{"formula": "Pb2TeBr2", "sg": "R-3m", "xc": "rev-vdW-DF2", "total magnetic moment [μB/formula unit]": 0.00}